Crystal & Space group & Theory & DOS at E_F with SOC [per eV per atom] \\
\hline
Sc3Ni2IrSn3 & P-62m & r2SCAN & 0.40 \\
Ba2YReO6 & Fm-3m & r2SCAN & 0.35 \\
Ni₃TeSe & P2₁/m & r2SCAN & 0.60 \\
Ba₁₄SrIr & Imm2 & r2SCAN & 0.83 \\